formula  symmetry  method  result
alpha-Ga  -  revPBE  cell volume 168.7 Å³; number of atoms in the cell 8
CdZnP4  P21/c  r²SCAN  unit cell volume 513.8 Å³; number of atoms in the cell 24
ordered GeSe0.5Te0.5  R-3m  GGA-PBE  volume of the unit cell (hexagonal axes, 12 atoms) 296.7 Å³; volume per atom 24.72 Å³
TiTe2S  P21/m  rVV10  unit-cell volume (8 atoms) 196.7 Å³
PbSnSe2  P4/mmm  PET-OMat-S (machine-learned potential)  cell volume V 115.9 Å³; number of formula units Z 1
InGaAl2N3As  Cm  LDA  cell volume 222.7 Å³; number of atoms in the cell 16
ErFeO3  Pnma  r²SCAN+U  volume of the unit cell 221.2 Å³; number of formula units Z 4
W3Cr5  P4/mmm  optB88-vdW  unit cell volume 106.2 Å³; number of formula units Z 1